First-principles data

ScPt6Cd in P4/mmm, on the lattice of ScPt6Zn / DFT (PBEsol) / elastic constant C33 371.5 GPa / elastic constant C44 138.6 GPa / Poisson's ratio (Hill average) 0.330 / longitudinal speed of sound in a polycrystal 4.753 km/s / transverse speed of sound in a polycrystal 2.393 km/s / elastic Debye temperature 324.1 K
monoclinic ZrO2 in P21/c, (110) surface / DFT (r2SCAN) / surface energy 1.5 J/m2; vs observed: ZrO2 (monoclinic, P21/c): mean surface energy 3.4 J/m² (surface enthalpy, anhydrous surface, averaged over facets, calorimetry on nanoparticles)